First-principles data

Formula	Symmetry	Theory	Remark	Result
SrHg2Ga2	I4/mmm	DFT (r2SCAN)	-	unit cell volume 240.4 Å³; number of atoms in the cell 10; volume per atom 24.04 Å³
Cd2ZnSeTe2	Imm2	DFT (LDA)	-	unit cell volume 346.0 Å³; number of formula units Z 2; volume per atom 28.83 Å³
rhombohedral iron(III) fluoride	-	RPBE	not the ground state	unit cell volume (hexagonal axes, Z = 6) 305.8 Å³; volume per atom 12.74 Å³
Ti5Co4Cu	P4/mmm	EAM (force field)	-	unit cell volume (10 atoms) 142.9 Å³
iron palladium (FePd)	P63/mmc	DFT (PBE)	-	unit cell volume (Z = 2) 55.96 Å³; volume per atom 13.99 Å³
Sr3Ti2SnO9	P4/mmm	DFT (PBEsol)	-	unit cell volume (Z = 1) 185.6 Å³
BaInSiF	P4/nmm	hybrid DFT (HSE06)	-	unit cell volume (Z = 2) 191.7 Å³; volume per atom 23.97 Å³
Ba2Cu3BiO6	P4/mmm	r2SCAN+rVV10	-	unit cell volume (12 atoms) 178.8 Å³
HfTa4C5	C2/m	DFT (PBEsol)	-	unit cell volume 223.5 Å³; number of formula units Z 2
C3Si	P-4m2	SevenNet-0 (machine-learned potential)	doubtful: it relaxed to a cell whose proportions differ from the given one's by over 8%	unit cell volume (Z = 1) 31.49 Å³; volume per atom 7.872 Å³
SrCa3Hf4O12	Pm	DFT (r2SCAN)	-	unit cell volume 258.8 Å³; number of formula units Z 1
Nb4Co2Ag	Cmmm	PET-OMat-S (machine-learned potential)	-	unit cell volume 220.9 Å³; number of atoms in the cell 14
NiAs-type aluminum arsenide	P63/mmc	DFT (PBEsol)	-	unit cell volume (Z = 2) 72.26 Å³; volume per atom 18.06 Å³
K2Ag	P6/mmm	hybrid DFT (HSE06)	-	unit cell volume 124.3 Å³; number of atoms in the cell 3
Ti6CuBi2	P-62m	DFT (r2SCAN)	-	unit cell volume (Z = 1) 167.8 Å³
WVO4	Cmmm	DFT (PBE)	-	unit cell volume (12 atoms) 130.3 Å³; volume per atom 10.86 Å³
SnCdO2	Cm	SevenNet-0+D3(BJ) (machine-learned potential)	-	unit cell volume (24 atoms) 443.9 Å³
tetrataenite (FeNi)	-	DFT (r2SCAN)	-	unit cell volume (Z = 1) 22.26 Å³; volume per atom 11.13 Å³
RbZnAs	P-6m2	DFT (r2SCAN)	-	unit cell volume (Z = 1) 85.08 Å³
MgZrPd2	I4mm	DFT (r2SCAN)	-	unit cell volume (32 atoms) 561.4 Å³
tetragonal germania	-	DFT (LDA)	-	unit cell volume (6 atoms) 54.94 Å³
YInO3	P63cm	revPBE	-	unit cell volume (30 atoms) 439.2 Å³; volume per atom 14.64 Å³
ThSbTe	P4/nmm	DFT (r2SCAN)	-	unit cell volume (Z = 2) 181.6 Å³
Nd3NbO7	Cmc21	DFT (r2SCAN)	-	unit cell volume 638.9 Å³; number of formula units Z 4; volume per atom 14.52 Å³